- rocksalt TiC: AM05 volume of the unit cell 78.91 Å³, number of formula units Z 4
- monoclinic GePS3 in Pc, no. 7: r2SCAN+rVV10 volume of the conventional unit cell (Z = 4) 456.3 Å³, volume per atom 22.81 Å³
- MgRuIrSn in Imm2: SevenNet-l3i5 (machine-learned potential) unit cell volume 127.6 Å³, number of atoms in the cell 8
- cubic GdScRu6C2 in Fm-3m, no. 225: r2SCAN cell volume 552.8 Å³, number of atoms in the cell 40
- orthorhombic Ba3CaIr2Ag2N2 in Fmmm, no. 69: PBEsol unit-cell volume 922.7 Å³, number of formula units Z 4
- orthorhombic Ta4Mn3Ru in Pmmm, no. 47: r2SCAN cell volume 116.2 Å³, number of atoms in the cell 8
- rhombohedral RbInO2 in R-3m, no. 166: HSE06 volume of the unit cell (hexagonal axes, Z = 3) 185.8 Å³
- cubic Zr4C3O in Pm-3m, no. 221: HISS+SOC unit cell volume 100.3 Å³, number of atoms in the cell 8
- rhombohedral Ca2Pt3Ga in R-3m, no. 166: rev-vdW-DF2 cell volume V (hexagonal axes) 334.1 Å³, number of atoms in the cell 18
- tetragonal Ba2GaAl3Si4 in P-4m2, no. 115: r2SCAN volume of the conventional unit cell 229.3 Å³, number of formula units Z 1, volume per atom 22.93 Å³
- tetragonal AlBN2 in P-4m2, no. 115: PET-MAD-S 1.6 (machine-learned potential) volume of the unit cell 32.14 Å³, number of atoms in the cell 4, volume per atom 8.034 Å³
- PuSi in Pnma: PBEsol volume of the conventional unit cell (Z = 4) 167.4 Å³, volume per atom 20.92 Å³
- inverse perovskite Nd3SnN: r2SCAN unit cell volume 125.1 Å³, number of atoms in the cell 5
- BaSe in P63/mmc: r2SCANh conventional cell volume 144.7 Å³, number of formula units Z 2
- cubic Na3YO3 in Pm-3m, no. 221: HSE06 unit cell volume 100.1 Å³, number of atoms in the cell 7
- X2-Y2SiO5: r2SCAN cell volume 858.2 Å³, number of atoms in the cell 64, volume per atom 13.41 Å³
- monoclinic FeNbI6 in C2, no. 5: r2SCAN+U+rVV10 conventional cell volume (16 atoms) 583.8 Å³, volume per atom 36.49 Å³
- rhombohedral Au3NbS3Se in R3m, no. 160: PET-OMat-S (machine-learned potential) conventional cell volume (hexagonal axes, 24 atoms) 658.3 Å³, volume per atom 27.43 Å³
- triclinic TlP6Cl in P1, no. 1: r2SCAN unit cell volume 394.4 Å³, number of formula units Z 2, volume per atom 24.65 Å³
- NaGa2 in I4/mmm: PBEsol conventional cell volume (Z = 2) 117.1 Å³, volume per atom 19.52 Å³
- monoclinic In8Sn3 in C2/m, no. 12: PBEsol cell volume V (22 atoms) 568.6 Å³
- monoclinic MgVBr4 in P2/m, no. 10: r2SCAN+D3(BJ) unit cell volume 155.7 Å³, number of formula units Z 1
- tetragonal SnO2 in P4_2/nmc, no. 137: PBEsol volume of the unit cell (6 atoms) 69.74 Å³
- Cs2ScInI4Br2 in P-1: r2SCAN conventional cell volume 436.2 Å³, number of atoms in the cell 10